Computed values

## Y3Ga5O12 (Ia-3d), Zr on Y's site, in the growth that favours it most
r²SCAN with HSE06 band edges results
remark: further charges may be stable
formation energy with the Fermi level at midgap: -0.41 eV

## YScO3 (Pnma), O vacancy, site 8d at 0.19 0.57 0.69, in the growth that favours it most
r²SCAN with HSE06 band edges results
remark: further charges may be stable
formation energy with the Fermi level at midgap: -0.41 eV

## Mg2ZnTe3 (Cc, #9), Te antisite on the Zn site, in the growth that favours it most
r²SCAN+rVV10 with HSE06 band edges results
formation energy with the Fermi level at midgap: 1.79 eV

## PbSnTe2 (R-3m, #166), missing Te atom, in the growth that favours it most
r²SCAN+rVV10 with HSE06 band edges results
remark: further charges may be stable
formation energy with the Fermi level at midgap: 1.68 eV